First-principles data

Ga2NAs (P-4m2) by PET-OMat-S (machine-learned potential) -> cell volume 68.52 Å³, number of atoms in the cell 4
Zn2Si (P-3m1) by DFT-PBEsol -> conventional cell volume (Z = 1) 42.87 Å³, volume per atom 14.29 Å³
LiF (Fm-3m) by DFT-PBEsol -> unit cell volume (Z = 4) 63.92 Å³
Ti2ZrY3N6 (C2/m) by HISS -> unit cell volume (Z = 2) 287.4 Å³
TiRh4In2Ga (P4/mmm) by PET-MAD-S 1.6 (machine-learned potential) -> cell volume 123.0 Å³, number of atoms in the cell 8
defect chalcopyrite cadmium aluminum sulfide by PET-OMAD-S+D3(BJ) (machine-learned potential) -> unit cell volume 296.2 Å³, number of formula units Z 2, volume per atom 21.15 Å³
Ir2HfSc (P4/mmm) by MS1 -> unit cell volume 67.63 Å³, number of formula units Z 1
Fr3CsPt2H4 (Amm2) by DFT-r2SCAN -> unit cell volume 548.9 Å³, number of atoms in the cell 20